- PtPdAgIn [Pmmm]: r2SCAN (remark: doubtful) mean Fermi velocity 6.077 10⁵ m/s